CuSeO4 (P21/m), (10-1) facet, terminated by a half layer of Cu over O, from the bulk band edges
functional: HSE06 hybrid DFT
valence band maximum below the vacuum level: 8.87 eV

Cu2ZnSiTe2Se2 (Fmm2), (111) facet, terminated by a half layer of Zn over Te, from the bulk band edges
functional: r2SCAN meta-GGA
valence band maximum below the vacuum level: 4.37 eV

YVO4 (Cmcm), (112) facet, terminated by O over O, from the bulk band edges
functional: HSE06 hybrid DFT
valence band maximum below the vacuum level: 8.63 eV

ZnMnSiO4 (Cmcm), (110) facet, terminated by a half layer of Mn over 3 O, from the bulk band edges
functional: r²SCAN+U
valence band maximum below the vacuum level: 4.47 eV

SrCuCrAs2 (I-4m2), (100) surface, 4.0 Å film
functional: HSE06 hybrid DFT
valence band maximum below the vacuum level: 4.61 eV

K3AsS4 (Pnma), (011) facet, terminated by a half layer of S over S, from the bulk band edges
functional: HSE06 hybrid DFT
valence band maximum below the vacuum level: 6.22 eV

YPO4 (P21/c), (010) facet, terminated by a half layer of O over O, from the bulk band edges
functional: HSE06 hybrid DFT
valence band maximum below the vacuum level: 8.60 eV

Ru2CrGe (Fm-3m), (110) facet, terminated by Ru2CrGe over Ru2CrGe, from the bulk band edges
functional: r2SCAN meta-GGA
valence band maximum below the vacuum level: 4.08 eV

hexagonal FeInO3, (10-11) facet, terminated by a half layer of In over 2 O, from the bulk band edges
functional: r²SCAN+U
valence band maximum below the vacuum level: 5.51 eV

TlF (Pbcm), sheet, 1 layer
functional: HSE06@PBE
valence band maximum below the vacuum level: 6.56 eV

HfMoO4 (C2/m), (110) surface, ending in O over Mo, from the bulk band edges
functional: HSE06 hybrid DFT
valence band maximum below the vacuum level: 6.21 eV

Ti2FeNiSb2 (R3m), (10-11) facet, terminated by Fe over Ti, from the bulk band edges
functional: r2SCAN meta-GGA
valence band maximum below the vacuum level: 3.81 eV

Ba3Al2S6 (C2/c), (010) facet, terminated by Ba over 2 S, from the bulk band edges
functional: r²SCAN+rVV10
valence band maximum below the vacuum level: 4.01 eV

MgB2S4O16 (C2/c), (001) surface, ending in O over SO, from the bulk band edges
functional: r2SCAN meta-GGA
valence band maximum below the vacuum level: 9.70 eV

Ga2BN2P (Imm2), (100) facet, 9.6 Å thick film
functional: DFT (PBEsol)
valence band maximum below the vacuum level: 5.37 eV

AsPO5 (P212121), (011) facet, terminated by O over O, P and 2 O, from the bulk band edges
functional: r2SCAN meta-GGA
valence band maximum below the vacuum level: 8.98 eV

SrRhTeO6 (P312), (10-10) facet, terminated by a half layer of SrO2 over Rh, from the bulk band edges
functional: HSE06 hybrid DFT
valence band maximum below the vacuum level: 6.19 eV

Ga4GeSe4 (I-4), (110) surface
functional: r²SCAN+rVV10
valence band maximum below the vacuum level: 5.79 eV

BiGaAl2O6 (C2/c), (001) facet, terminated by O over O and Al, from the bulk band edges
functional: HSE06 hybrid DFT
valence band maximum below the vacuum level: 7.19 eV

Mg2SiO4 (I-42d), (110) facet
functional: r2SCAN meta-GGA
valence band maximum below the vacuum level: 7.74 eV

C13H14Cl2N2Pb (P21/m), (001) facet, terminated by 2 H over 2 H and Cl, from the bulk band edges
functional: r²SCAN+rVV10
valence band maximum below the vacuum level: 5.62 eV

K2Ni(SO4)2·6H2O (P21/c), (001) surface, ending in H over half a plane of H, OH, 2 O, KH and SO2H, from the bulk band edges
functional: r²SCAN+U
valence band maximum below the vacuum level: 6.57 eV

Cu2MgSiSe4 (I-42m), (103) facet, terminated by Se over Si, from the bulk band edges
functional: HSE06 hybrid DFT
valence band maximum below the vacuum level: 5.80 eV

CaIr2P2 (P3221), (0001) surface, ending in Ir over P, from the bulk band edges
functional: r2SCAN meta-GGA
valence band maximum below the vacuum level: 4.58 eV

SrNb2O6 (C2/m), (20-1) facet, terminated by O over Nb, from the bulk band edges
functional: r2SCAN meta-GGA
valence band maximum below the vacuum level: 9.59 eV

MgCd2Se2S (Cmc21), (110) facet, terminated by MgCdSeS over CdSe, from the bulk band edges
functional: HSE06 hybrid DFT
valence band maximum below the vacuum level: 6.53 eV

BeCdO2 (I-42d), (110) facet, 9.8 Å thick film
functional: HSE06 hybrid DFT
valence band maximum below the vacuum level: 6.72 eV

chalcopyrite BeGeAs2, (101) facet, terminated by a half layer of As over Be, from the bulk band edges
functional: HSE06 hybrid DFT
valence band maximum below the vacuum level: 4.88 eV

Ba3In2O5F2 (I4/mmm), (001) facet
functional: r2SCAN meta-GGA
valence band maximum below the vacuum level: 3.46 eV

Cs2ScAgF6 (Fm-3m), (110) facet, 9.5 Å thick film
functional: r2SCAN meta-GGA
valence band maximum below the vacuum level: 6.22 eV

Rb3NpO4(OH)2·H2O (P21/c), (011) facet, terminated by RbO over a half layer of H and H, from the bulk band edges
functional: HSE06 hybrid DFT
valence band maximum below the vacuum level: 5.84 eV

InGaB2As4 (P1), (010) surface, 3.7 Å film
functional: r2SCAN meta-GGA
valence band maximum below the vacuum level: 5.42 eV